Cs2H2FI3 [Fmm2] by PET-MAD-S 1.6+D3(BJ) (machine-learned potential) -> cell volume V 1214 Å³, number of formula units Z 4
SnTiO$_2$ [R-3m, No. 166] by GGA-PBEsol -> cell volume V (hexagonal axes) 199.5 Å³, number of formula units Z 3
FrMnTe$_2$ [C2/c, No. 15] by r²SCAN+rVV10 -> cell volume V (16 atoms) 621.4 Å³
BaSrI$_3$Cl [R3m, No. 160] by SevenNet-l3i5 (machine-learned potential) -> cell volume V (hexagonal axes) 782.6 Å³, number of formula units Z 3
TiSiO$_4$ (titanium orthosilicate) [Cmmm, No. 65] by revPBE -> cell volume V 114.8 Å³, number of atoms in the cell 12
LiTa$_4$Se$_8$ [P6$_3$/mmc, No. 194] by r²SCAN+rVV10 -> cell volume V (26 atoms) 550.9 Å³
zincblende zinc monoselenide by GGA-PBE -> cell volume V (8 atoms) 187.8 Å³, volume per atom 23.48 Å³
enargite-type Cu$_3$SbS$_4$ by HSEsol -> cell volume V 303.5 Å³, number of atoms in the cell 16
Ir$_3$Ga$_2$B [Pmm2, No. 25] by r²SCAN -> cell volume V 79.26 Å³, number of atoms in the cell 6
FeGaSi [C2/m] by GGA-PBEsol -> cell volume V (12 atoms) 164.0 Å³
LaAlWO6 [P312] by PET-OMat-S (machine-learned potential) -> cell volume V 118.8 Å³, number of atoms in the cell 9
V6AlFeN2 [Amm2] by HSE -> cell volume V 222.8 Å³, number of atoms in the cell 20
HgGaSCl [P3m1, No. 156] by r²SCAN+rVV10 -> cell volume V (4 atoms) 102.1 Å³
SmMoO3 [Pnma] by r²SCAN+U -> cell volume V 256.4 Å³, number of formula units Z 4
ZrPtS4 [Imma] by GGA-PBE -> cell volume V (24 atoms) 524.7 Å³, volume per atom 21.86 Å³
Ca$_2$Al$_2$Se$_3$Te$_2$ [P-3m1, No. 164] by PET-OMAD-S+D3(BJ) (machine-learned potential) -> cell volume V (9 atoms) 242.6 Å³
BiSe$_2$ (bismuth diselenide) [C2/m, No. 12] by GFN1-xTB (tight binding) -> cell volume V 565.6 Å³, number of atoms in the cell 24
IrSnTe4 [P2/m] by rVV10 -> cell volume V 173.4 Å³, number of atoms in the cell 6, volume per atom 28.90 Å³
CuAuS [Cmcm, No. 63] by r²SCAN -> cell volume V 247.1 Å³, number of atoms in the cell 12
SrCaZr$_2$O$_6$ [P4/mmm, No. 123] by CHGNet 0.3.0 (machine-learned potential) -> cell volume V (10 atoms) 146.2 Å³
La6Sn2AsSe3 [C2/m] by r²SCAN+rVV10 -> cell volume V (Z = 2) 743.5 Å³
SrCo$_2$Ga$_2$ [I4/mmm, No. 139] by r²SCAN -> cell volume V (10 atoms) 183.8 Å³
In$_3$P$_2$As [Cc, No. 9] by MACE-MPA-0 (machine-learned potential) -> cell volume V 661.4 Å³, number of formula units Z 4, volume per atom 27.56 Å³
Cd3Ti2O7 [Cmc21] by HSE -> cell volume V 558.7 Å³, number of atoms in the cell 48
NbV$_5$C$_3$ [P31m, No. 157] by r²SCAN -> cell volume V (Z = 1) 102.3 Å³, volume per atom 11.36 Å³
pyrochlore La2Hf2O7 [Fd-3m] by r²SCAN -> cell volume V 1250 Å³, number of atoms in the cell 88, volume per atom 14.21 Å³
Cu$_2$BeSiS$_4$ [I-4, No. 82] by r²SCAN -> cell volume V (Z = 2) 265.0 Å³
zincblende cadmium monosulfide [F-43m, No. 216] by r²SCAN -> cell volume V (8 atoms) 203.4 Å³, volume per atom 25.43 Å³
Li$_8$SnO$_6$ (octalithium stannate) [R-3, No. 148] by rigid-ion Morse (force field) -> cell volume V (hexagonal axes, Z = 3) 401.5 Å³, volume per atom 8.922 Å³
C$_{22}$H$_{24}$CuN$_{14}$O$_6$ [P-1, No. 2] by r²SCAN+rVV10 -> cell volume V 631.8 Å³, number of atoms in the cell 67
Ti$_4$CN$_3$ [Pm-3m, No. 221] by r²SCAN -> cell volume V (Z = 1) 76.99 Å³
Ni$_7$PdAl$_4$ [Pm, No. 6] by GGA-PBEsol -> cell volume V (12 atoms) 139.2 Å³